First-principles data

According to MS-PBEl, a (101)-oriented Zr5MnSb2 surface (space group I4/mcm, #140) (slab thickness = 12.2 Å) (remark: doubtful) has an electron work function of 3.4 eV. At the r²SCAN with HSE06 band edges level, Ru_i in 3C-SiC (space group F-43m, #216) (remark: further charges may be stable) shows an ε(+/2+) − E_v of 1.99 eV and an E_c − ε(+/2+) of 0.24 eV. At the rVV10 level, C6H3Cl3 (space group C2/c, #15) (-0.8% (001) biaxial strain) shows a mean atomic volume of 14 Å³/atom. According to HSE06, a (001)-oriented Sc2NO surface (space group C2/c, #15) (slab thickness = 6.7 Å) has a computed energy gap of 0.0 eV. According to PBEsol, ZnCdSi2As4 (space group I-4) has a conduction-band effective mass of 0.07 m₀. According to WC, K2TaAlO6 (space group Fm-3m, #225) (uniaxial [001] strain of -4.5%) has a mean density of states in a window of roughly ±0.2 eV centred on E_F of 0.617 states/eV per atom. According to a learned potential, amorphous As47S41.3Se11.7 has a mass density ρ_m of 3.410 g cm⁻³, a number density (ρ_N) of 35.610 atoms/nm³ and a mean coordination number ⟨r⟩ of 2.475. According to HSE06, BaSnSiS4 (space group P2_1/m, #11) has an optical dielectric constant of 5.77, a refractive index (RI) of 2.40, a birefringence of 0.072, a below-gap reflectance of 0.170 and an electronic contribution to the polarizability of 25.6 Å³ per formula unit.